First-principles data

1. amorphous gallium-selenium (28 at.% Ga and 72 at.% Se): r²SCAN+rVV10 (remark: a learned potential made the glass) dens. 4.580 g/cc, Young's modulus (Y) 24.148 GPa, average CN 2.823, mean nearest-neighbour bond distance 2.422 angstrom, ΔEf -0.375 eV per atom